DFT results

According to LDA, CdTi2C in R-3m has a conventional cell volume (hexagonal axes) of 168.7 Å³ and a number of atoms in the cell of 12.
At the PET-OMat-S (machine-learned potential) level, Na$_{2}$LaYTeS$_{3}$ in Pm, no. 6 shows a conventional cell volume of 214.4 Å³ and a number of atoms in the cell of 8.